{"formula": "TaN", "sg": "I41md", "xc": "HSE06", "ε_inf": 17.8, "index of refraction (n)": 4.21, "Δn": 0.157, "optical reflectivity at photon energies below Eg": 0.380, "optical polarizability [Å³ per formula unit]": 4.36, "measured": "TaN (phase not stated): refractive index = 3.343 (film, at 632.8 nm)"}
{"formula": "tetragonal Li3Ba2CdBi4", "sg": "P-4m2, No. 115", "xc": "r2SCAN+rVV10", "average QTAIM charge of Li [e]": 0.86, "average QTAIM charge of Ba [e]": 1.28, "average QTAIM charge of Cd [e]": 0.11, "average QTAIM charge of Bi [e]": -1.31}